[r²SCAN] Ga5N3As2 in R3m: conventional cell volume (hexagonal axes, 30 atoms) = 465.5 Å³
[r²SCAN] Hf3MnCo8 in R3m: unit cell volume (hexagonal axes, Z = 3) = 476.6 Å³, volume per atom = 13.24 Å³
[vdW-DF2] TiTaW2 in Imm2: cell volume = 141.0 Å³, number of atoms in the cell = 8, volume per atom = 17.62 Å³
[SevenNet-l3i5+D3(BJ) (machine-learned potential)] α-Mg3Bi2: cell volume = 137.7 Å³, number of atoms in the cell = 5, volume per atom = 27.54 Å³
[PBEsol] Ni6AgCu in P-1 (remark: doubtful: it relaxed to a cell whose proportions differ from the given one's by over 8%): unit-cell volume = 90.12 Å³, number of atoms in the cell = 8, volume per atom = 11.27 Å³
[PET-OMat-S (machine-learned potential)] CaCrF6 in R-3: cell volume V (hexagonal axes) = 392.5 Å³, number of atoms in the cell = 24
[r²SCAN+rVV10] Nb2PdSe2S4 in C2/m: volume of the unit cell (Z = 2) = 365.6 Å³
[HSE06+D3(BJ)] LuSc3C2Cl4 in Pm: cell volume V (10 atoms) = 179.3 Å³
[r²SCAN] Ba4Y3H17 in R-3: unit cell volume (hexagonal axes, 144 atoms) = 2033 Å³
[MS0] NbMoSnC in P-3m1: conventional cell volume (8 atoms) = 120.7 Å³
[SevenNet-l3i5+D3(BJ) (machine-learned potential)] RbLiMgF4 in P4/mmm: cell volume V = 106.1 Å³, number of formula units Z = 1
[PBEsol] ordered In0.5Ga0.5P0.5Sb0.5 in R3m: volume of the unit cell (hexagonal axes, 12 atoms) = 322.8 Å³